Calculated properties

* epsilon-bismuth oxide: DFT (r2SCAN) unit cell volume 361.8 Å³, number of atoms in the cell 20
* hexagonal NpPd3 (space group P6_3/mmc, no. 194): DFT-LDA cell volume (16 atoms) 262.9 Å³, volume per atom 16.43 Å³
* TiTa2C3 (space group C2/m): HSE12 conventional cell volume 127.8 Å³, number of atoms in the cell 12
* tetragonal Ag2ZnSnTe4 (space group I-4, no. 82): HSE06+D3 unit cell volume 489.8 Å³, number of atoms in the cell 16
* tetragonal MgVO2 (space group P4/mmm, no. 123): r²SCAN+U unit cell volume 39.04 Å³, number of atoms in the cell 4, volume per atom 9.760 Å³
* tetragonal ordered Ba0.5Sr0.5Te (space group P4/mmm, no. 123): PET-OMAD-S (machine-learned potential) volume of the conventional unit cell 156.9 Å³, number of atoms in the cell 4, volume per atom 39.21 Å³
* orthorhombic Ba4MgAg3 (space group Pmm2, no. 25): DFT (PBEsol) volume of the unit cell (8 atoms) 288.0 Å³
* tetragonal Li2PdH4 (space group I4/mmm, no. 139): PET-OMat-S (machine-learned potential) unit-cell volume (Z = 2) 130.3 Å³
* orthorhombic SrV2O5 (space group Pmmn, no. 59): DFT (r2SCAN) unit cell volume (16 atoms) 212.6 Å³, volume per atom 13.29 Å³
* tetragonal Ba2RhPd3Sb4 (space group P-4m2, no. 115): DFT (r2SCAN) unit cell volume 243.3 Å³, number of formula units Z 1
* monoclinic BeMnAlBO6 (space group C2, no. 5): hybrid DFT (HSE06) cell volume V 315.2 Å³, number of formula units Z 4, volume per atom 7.880 Å³
* Ti3Pt2NiAl3 (space group P-62m): OFR2 unit cell volume 134.2 Å³, number of formula units Z 1